Calculated properties

ZnIr3 (No. 44)
functional: PET-OMat-S (machine-learned potential)
cell volume V (Z = 2): 115.3 Å³
volume per atom: 14.42 Å³

Pt3Al7 (Im-3m)
functional: MACE-MPA-0 (machine-learned potential)
cell volume V: 673.8 Å³
number of formula units Z: 4